Calculated properties

Formula & Functional & Remark & Schottky barrier to the conduction band [eV] & Schottky barrier to the valence band [eV] \\
\hline
AlN(000$\bar{1}$)/Pd$_2$As interface & r2SCAN with HSE06 band edges & this method failed its lab check & 3.45 & 2.16 \\
Si(001)/CoSn$_2$ interface & r2SCAN with HSE06 band edges & this method failed its lab check & 0.59 & 0.53 \\
K on BP(110) & r2SCAN with HSE06 band edges & this method failed a lab check: a barrier's change between two contacts on one III–V crystal; this method failed a lab check: a barrier's change between two nitrides or other such compounds on Si or Ge & 1.14 & 0.805 \\
tetragonal Ti$_5$Te$_4$(110) on top of wurtzite-derived Zn$_2$PN$_3$(100) & r2SCAN+rVV10 with HSE06 band edges & this method failed a lab check: a barrier's change between two metals on one substrate & 1.92 & 2.29 \\